Computed values

Formula  Space group  Functional  Remark  Magnetic moment [μB/formula unit]
PtCo₄Ni₃ intermetallic  P3m1  vdW-DF  another spin order may be lower  8.67
Mg₃WO₆ (magnesium tungsten oxide)  R3  DFT-r2SCAN  -  0.00
MnFe2Al  P4/mmm  DFT (LDA)  -  5.30
ThPd₅Ag₂ intermetallic  I4/mmm  DFT-r2SCAN  -  0.00
TiSn3O5  P21/m  r2SCAN+rVV10  -  0.00
NaTaWSi₄As₂P₆  Pmma  DFT-r2SCAN  -  0.00
Pb₂Mn₂STe₃  C2/m  DFT-PBEsol  not the ground state  9.73
BaHI  P4/nmm  DFT-r2SCAN  -  0.00
Co₁₁Si₅ (cobalt silicide)  Pm3̄m  SCAN+rVV10  another spin order may be lower  12.49
WSb2O6  P21/c  DFT-r2SCAN  -  0.00
Ag2ICl2  Immm  HSE06+D3  -  0.00
VFe₂NiP₂ (vanadium iron nickel phosphide)  Pmc2₁  DFT-PBE  -  0.00
Gd₂RhAl₆Si₄ (gadolinium rhodium aluminum silicide)  R3̄m  DFT-r2SCAN  the magnetic order is undecided  14.31
Hg₃(BH₄)₂Te₂  C2  r2SCAN+rVV10  -  0.00
ilmenite NaSbO₃  -  r2SCAN+rVV10  -  0.00
Ra₂BeF₆ (radium beryllium fluoride)  I4/mmm  r2SCAN0  -  0.00
L21 MnCo₂Ge  -  MS-PBEl  -  5.0
CuHgPS₄  I4̄  r2SCAN+rVV10  -  0.00
Fe₂Mo₄O₁₅ (iron molybdenum oxide)  P6̄  r2SCAN+U  -  0.00
Mn₇FeB₈ (manganese iron boride)  Cm  DFT-r2SCAN  another spin order may be lower  15.93
MgCdMnCl₆ (magnesium cadmium manganese chloride)  P4₂nm  r2SCAN+U  -  0.00
FeMnB₈ (iron manganese boride)  P2/m  DFT-PBEsol  -  0.44
NiMn₂P₃O₉F₃  P3̄m1  r2SCAN+rVV10  -  0.00
MnScO₃ (manganese scandium oxide)  R3m  r2SCAN+U+rVV10  the magnetic order is undecided  0.00
Cu₂SeS  Pna2₁  DFT-r2SCAN  -  0.00
WFe₂Ni₅ intermetallic  I4/mmm  PBEsol+SOC  another spin order may be lower  5.48
CsRbSe₂ (cesium rubidium selenide)  P6̄2m  r2SCAN+rVV10  -  0.00
Co₂TeO₆  P312  r2SCAN+rVV10  the magnetic order is undecided  4.00
HfSi₂₉N₄₀  Pm  DFT-r2SCAN  -  0.00
W3Pb  C2/m  DFT-r2SCAN  -  0.00
EuCr₂Os₄Si₂ (europium chromium osmium silicide)  I4/mmm  DFT-r2SCAN  -  4.43
Nb₂VSb (niobium vanadium antimonide)  P4₂/mmc  DFT-r2SCAN  -  0.00